DFT-r2SCAN predicts that CoPt5 (P4/mmm) has a total magnetic moment per atom of 0.63 μ_B/atom.
DFT-r2SCAN gives InTiSc (No. 63) a bare plasma frequency ωpl of 1.79 eV, a Fermi velocity vF (rms) of 2.31 ×10⁵ m/s, a ρ·λ of 39.8 ×10⁻¹⁶ Ω m², a smallest principal plasma frequency of 1.43 eV, a maximum plasma frequency of 2.24 eV and a ρλ product along the best axis of 29.5 ×10⁻¹⁶ Ω m².
DFT-HSE06 gives the H-C pair (Hᵢ–Cᵢ) in diamond (carbon) a binding energy Eb for Cᵢ (q = 0) + Hᵢ (q = +1) -> (Cᵢ-Hᵢ) (q = +1) (positive means attraction) of 3.55 eV, a binding energy Eb for Cᵢ (q = 0) + Hᵢ (q = 0) -> (Cᵢ-Hᵢ) (q = 0) (positive means attraction) of 4.00 eV and a binding energy Eb for Cᵢ (q = 0) + Hᵢ (q = -1) -> (Cᵢ-Hᵢ) (q = -1) (positive means attraction) of 3.69 eV.
DFT-HSE06 predicts that W₂CaBaO₈ (No. 119) (on the lattice of BaSrW2O8) has a calculated smallest direct gap of 6.165 eV.
PET-OMat-S (machine-learned potential) gives Fe₂SmC₂ (No. 139) a GH of 83.97 GPa, an E_Hill of 213.8 GPa, a second-order elastic constant C11 of 302.6 GPa, a second-order elastic constant C12 of 67.62 GPa, a second-order elastic constant C13 of 110.8 GPa and a second-order elastic constant C33 of 231.2 GPa.
DFT-r2SCAN gives Sn₄Zn₂Sr₃ (No. 12) a volume-specific absorption cross-section σ_abs/V of a small sphere in H₂O (400–700 nm) of 13 μm²/μm³ and a volume-specific absorption cross-section σ_abs/V of a small sphere in H₂O (700–1350 nm) of 4.5 μm²/μm³.
r2SCAN+rVV10 with HSE06 band edges gives the RuAl(110)–SiC(10−10) (4H type) interface a Schottky barrier to the conduction band of 1.80 eV.
DFT-r2SCAN gives Sb in place of Si at the interface of Y3Si5(0001) on Si(111) (1.3×10¹⁴ per cm²) (remark: the Fermi level reaches a band edge; a lone dopant may differ; an idealized interface; this method failed its lab check) an n-type Schottky barrier height of 0.03 eV and a Schottky barrier height to p-type material, φBp of 0.75 eV.